r²SCAN+rVV10 with HSE06 band edges run on P4mm PbTiO3(100) on C2/m As2Te3(100) finished: valence band lineup (PbTiO3 measured from As2Te3) = -0.98 eV, conduction band lineup (PbTiO3 measured from As2Te3) = 1.21 eV
DFT (r2SCAN) run on Sr2CaP2 [Cmc21] (remark: signs depend on the cell's orientation) finished: SHG tensor component d33 = 6.45 pm/V, SHG tensor component d32 = -6.06 pm/V, SHG tensor component d31 = -2.49 pm/V
HSE06 + SOC run on Na2CuAs [Cmcm], conduction-band electrons finished: Seebeck coefficient at 600 K and a carrier concentration of 1e+18 cm⁻³ = -557 uV/K, Seebeck coefficient at 600 K and a carrier concentration of 1e+19 cm⁻³ = -362 uV/K, Seebeck coefficient at 600 K and a carrier concentration of 1e+20 cm⁻³ = -182 uV/K, Seebeck coefficient at 600 K and a carrier concentration of 1e+21 cm⁻³ = -62 uV/K
DFT (r2SCAN) run on Sr2RhAu3Ge4 [P-4m2] finished: σ_abs/V for a small spherical nanoparticle in water at λ = 400–700 nm = 26 μm²/μm³, σ_abs/V for a small spherical nanoparticle in water at λ = 700–1350 nm = 5.0 μm²/μm³
the study of adsorption in HSE06+D4 (starting from r²SCAN's structures) run on Si2BP [I-42d], (102) surface finished: ΔE_ads of O (HSE06-D4) = -1.14 eV
r²SCAN + SOC run on tetragonal CsAuI3 perovskite finished: energy separation of the spin-split valence bands = 0.00 meV, valence-band spin-splitting coefficient α = 0.00 eV Å, conduction-band spin splitting = 0.00 meV, CB spin-splitting coefficient α = 0.00 eV Å
PBEsol + SOC run on C15 TaV2 finished: superconducting pairing gap = 0.78 meV, relative spread of SC gap values = 40 %, superconducting London penetration depth = 78 nm, coherence length = 31 nm, Sommerfeld constant γ including the electron-phonon factor (1 + λ) = 18 mJ/(K² mol of formula units), spin-summed Fermi-level DOS = 1.54 per eV per atom
DFT (r2SCAN) run on MgZrInGa [Pmmm] finished: elastic stiffness C11 = 167 GPa, elastic stiffness C12 = 52.2 GPa, elastic stiffness C13 = 56.8 GPa, elastic stiffness C22 = 155 GPa, elastic stiffness C23 = 36.7 GPa, elastic stiffness C33 = 159 GPa
PBE+U run on NiSO4 [Cmcm] (remark: in its own antiferromagnetic order) finished: magnetization M = 0.0 μB/atom
r²SCAN+rVV10 run on ZrSe2Br2 [P-1] finished: in-plane electron effective mass = 3.8 m_e, electron density-of-states effective mass = 5.5 m_e, effective conduction band density of states (300 K) = 3.3e+20 cm^-3, splitting between the lowest and second-lowest conduction bands = 0.41 eV, effective mass of a hole (m*_h) = 1.9 m_e, effective hole mass in the layer plane = 2.3 m_e
DD-r²SCANH run on TiSi2O6 [C2] finished: calculated E_g = 8.4 eV
revTPSS run on Ta2O5 [Cmmm], Sn substituting for Ta, 1 in 8 (remark: doubtful) finished: total spin moment per cell = 0.000 μB, max. atomic spin moment m_s = 0.000 μB